## CuCaRb2Br6 in P4/mmm
r2SCAN+rVV10 results
energy above hull: 59 meV/atom
cohesive energy: 3.28 eV/atom
states at Fermi level: 0.10 per eV per atom
unenhanced Sommerfeld coefficient: 2.2 mJ/(mol K²)
density: 3.97 g/cm³

## ZrIn3Se6 in P21/m
r2SCAN+rVV10 results
energy above hull: 100 meV/atom
cohesive energy: 3.85 eV/atom
states at Fermi level: 0.22 per eV per atom
unenhanced Sommerfeld coefficient: 5.3 mJ/(mol K²)
density: 5.74 g/cm³

## ordered CaMg0.5Zn2.5 in Cmcm
r2SCAN results
energy above hull: 88 meV/atom
cohesive energy: 1.84 eV/atom
states at Fermi level: 0.48 per eV per atom
unenhanced Sommerfeld coefficient: 4.56 mJ/(mol K²)
density: 4.31 g/cm³

## NiCe2S4 in P21/m
r2SCAN results
energy above hull: 62 meV/atom
cohesive energy: 5.30 eV/atom
states at Fermi level: 0.71 per eV per atom
unenhanced Sommerfeld coefficient: 11.76 mJ/(mol K²)
density: 5.35 g/cm³

## In2Zn3Sc3 in Cmcm
r2SCAN results
energy above hull: 91 meV/atom
cohesive energy: 3.04 eV/atom
states at Fermi level: 0.67 per eV per atom
unenhanced Sommerfeld coefficient: 12.64 mJ/(mol K²)
density: 5.82 g/cm³

## CaBa14Na17N6 in P-1
r2SCAN results
energy above hull: 0.0 meV/atom
cohesive energy: 2.38 eV/atom
states at Fermi level: 0.40 per eV per atom
unenhanced Sommerfeld coefficient: 36.1 mJ/(mol K²)
density: 2.58 g/cm³

## RhS2 in Pa-3
r2SCAN results
energy above hull: 91 meV/atom
cohesive energy: 4.26 eV/atom
states at Fermi level: 0.55 per eV per atom
unenhanced Sommerfeld coefficient: 3.90 mJ/(mol K²)
density: 5.87 g/cm³

## Nb4SbS8 in P63/mmc
r2SCAN results
energy above hull: 0.0 meV/atom
cohesive energy: 5.14 eV/atom
states at Fermi level: 0.30 per eV per atom
unenhanced Sommerfeld coefficient: 9.1 mJ/(mol K²)
density: 4.61 g/cm³
formation energy with spin-orbit coupling: -1.142 eV/atom

## VEuNaO4 in Cmcm
r2SCAN results
energy above hull: 18 meV/atom
cohesive energy: 5.57 eV/atom
states at Fermi level: 0.11 per eV per atom
unenhanced Sommerfeld coefficient: 1.75 mJ/(mol K²)
density: 4.64 g/cm³

## In2LaCa3 in Pmc21
r2SCAN results
energy above hull: 39 meV/atom
cohesive energy: 2.98 eV/atom
states at Fermi level: 0.82 per eV per atom
unenhanced Sommerfeld coefficient: 11.64 mJ/(mol K²)
density: 4.13 g/cm³

## Rh3Ti2 in I4/mmm
r2SCAN results
energy above hull: 81 meV/atom
cohesive energy: 5.90 eV/atom
states at Fermi level: 0.75 per eV per atom
unenhanced Sommerfeld coefficient: 8.80 mJ/(mol K²)
density: 9.16 g/cm³

## Y5Rh15B4 in P4/mmm
r2SCAN results
energy above hull: 23 meV/atom
cohesive energy: 6.07 eV/atom
states at Fermi level: 0.72 per eV per atom
unenhanced Sommerfeld coefficient: 40.8 mJ/(mol K²)
density: 9.49 g/cm³

## Cu5RhNi2 in C2/m
r2SCAN results
energy above hull: 66 meV/atom
cohesive energy: 4.21 eV/atom
states at Fermi level: 0.94 per eV per atom
unenhanced Sommerfeld coefficient: 17.76 mJ/(mol K²)
density: 9.68 g/cm³

## Ru4GdB4 in I41/acd
r2SCAN results
energy above hull: 0.0 meV/atom
cohesive energy: 6.51 eV/atom
states at Fermi level: 0.75 per eV per atom
unenhanced Sommerfeld coefficient: 15.93 mJ/(mol K²)
density: 9.60 g/cm³

## ScMg5S6 in C2/m
r2SCAN results
energy above hull: 78 meV/atom
cohesive energy: 4.20 eV/atom
states at Fermi level: 0.10 per eV per atom
unenhanced Sommerfeld coefficient: 2.8 mJ/(mol K²)
density: 2.78 g/cm³

## Zn3Ag2Sr2 in C2/m
r2SCAN results
energy above hull: 38 meV/atom
cohesive energy: 2.20 eV/atom
states at Fermi level: 0.53 per eV per atom
unenhanced Sommerfeld coefficient: 8.75 mJ/(mol K²)
density: 5.63 g/cm³

## ZnRh3Y2 in P63/mmc
r2SCAN results
energy above hull: 21 meV/atom
cohesive energy: 5.09 eV/atom
states at Fermi level: 0.79 per eV per atom
unenhanced Sommerfeld coefficient: 11.16 mJ/(mol K²)
density: 8.65 g/cm³

## In3V4Ta2C3 in C2/c
r2SCAN results
energy above hull: 29 meV/atom
cohesive energy: 5.82 eV/atom
states at Fermi level: 0.52 per eV per atom
unenhanced Sommerfeld coefficient: 14.6 mJ/(mol K²)
density: 9.27 g/cm³
formation energy with spin-orbit coupling: -0.439 eV/atom

## Y3Au4Al7 in C2/m
r2SCAN results
energy above hull: 0.0 meV/atom
cohesive energy: 4.41 eV/atom
states at Fermi level: 0.28 per eV per atom
unenhanced Sommerfeld coefficient: 9.1 mJ/(mol K²)
density: 7.75 g/cm³
formation energy with spin-orbit coupling: -0.780 eV/atom

## Nb2Mn3Rh in P63/mmc
r2SCAN results
energy above hull: 20 meV/atom
cohesive energy: 4.88 eV/atom
states at Fermi level: 0.68 per eV per atom
unenhanced Sommerfeld coefficient: 9.66 mJ/(mol K²)
density: 8.43 g/cm³

## InPdRhCa in F-43m
r2SCAN results
energy above hull: 70 meV/atom
cohesive energy: 4.09 eV/atom
states at Fermi level: 0.55 per eV per atom
unenhanced Sommerfeld coefficient: 5.16 mJ/(mol K²)
density: 8.30 g/cm³

## PbTe3 in P4/nmm
r2SCAN+rVV10 results
energy above hull: 90 meV/atom
cohesive energy: 2.81 eV/atom
states at Fermi level: 0.46 per eV per atom
unenhanced Sommerfeld coefficient: 4.36 mJ/(mol K²)
density: 7.45 g/cm³
formation energy with spin-orbit coupling: -0.125 eV/atom

## Hf2Ni2Ga in P4/mbm
r2SCAN results
energy above hull: 33 meV/atom
cohesive energy: 5.54 eV/atom
states at Fermi level: 0.56 per eV per atom
unenhanced Sommerfeld coefficient: 6.55 mJ/(mol K²)
density: 11.54 g/cm³
formation energy with spin-orbit coupling: -0.574 eV/atom

## PdNi2As in Cmcm
r2SCAN results
energy above hull: 23 meV/atom
cohesive energy: 4.31 eV/atom
states at Fermi level: 0.47 per eV per atom
unenhanced Sommerfeld coefficient: 4.40 mJ/(mol K²)
density: 9.61 g/cm³